DFT results

baddeleyite-type HfO₂, v_O-Ca_Hf complex by HSE => metastable E(+1/0) - E_VBM 0.55 eV, metastable donor ionization energy (+1/0) 5.14 eV
NaCP (Cm), under 0.5 GPa pressure by LDA => electron effective mass 0.44 m_e
RhSn₂ (I4/mcm) by r²SCAN => total DOS at the Fermi energy calculated with SOC 0.39 per eV per atom
Cu₃GaV₄O₁₄ (P1) by r2SCAN+U => Bader volume averaged over Cu sites 11.1 Å3, Bader volume averaged over Ga sites 8.1 Å3, Bader volume averaged over V sites 7.5 Å3, Bader volume averaged over O sites 15.4 Å3
LaTiSbO₆ (P-31c) by r²SCAN => 11 component of the elastic stiffness tensor in Voigt notation 267 GPa, 12 component of the elastic stiffness tensor in Voigt notation 132 GPa, 13 component of the elastic stiffness tensor in Voigt notation 95.7 GPa, 33 component of the elastic stiffness tensor in Voigt notation 171 GPa, 44 component of the elastic stiffness tensor in Voigt notation 56.6 GPa, 15 component of the elastic stiffness tensor in Voigt notation 25.3 GPa
Pd₆AuAs (C2/m) by r²SCAN => N_4d(EF) of Pd in states/(eV·Pd atom) 0.49, N_5d(EF) of Au in states/(eV·Au atom) 0.14, N_4s(EF) of As in states/(eV·As atom) 0.11, N_4p(EF) of As in states/(eV·As atom) 0.36
Sn₂O (P-3m1) by LDA => cell volume per atom 18.4 Å³/atom
SnTeSe₃ (P6₃mc) by r2SCAN+rVV10 => Bader volume averaged over Sn sites 23.7 Å3, Bader volume averaged over Te sites 23.3 Å3, Bader volume averaged over Se sites 30.2 Å3